## NaLiO [Pnma]
SevenNet-0 (machine-learned potential) results
cell volume V: 122.0 Å³
number of formula units Z: 4
volume per atom: 10.16 Å³

## rock-salt LaTe [Fm-3m, No. 225]
LDA results
cell volume V (8 atoms): 254.7 Å³

## cesium platinum fluoride (Cs2PtF6) [Fm-3m, No. 225]
PBE0 results
cell volume V (Z = 4): 779.0 Å³
volume per atom: 21.64 Å³

## Y6P3Te2S [C2/m, No. 12]
r2SCAN results
cell volume V (24 atoms): 593.7 Å³

## In2TeS4 [C2/m, No. 12]
HSE06+D3 results
cell volume V: 383.3 Å³
number of atoms in the cell: 14

## Pb2NbTaO6 [P4/mmm]
r2SCAN results
cell volume V: 133.8 Å³
number of atoms in the cell: 10

## cesium potassium rhodium chloride (Cs2KRhCl6) [Fm-3m, No. 225]
PBE results
cell volume V (40 atoms): 1259 Å³

## Sr2RuHfO6 [I4/m]
LDA results
cell volume V (Z = 2): 247.1 Å³
volume per atom: 12.36 Å³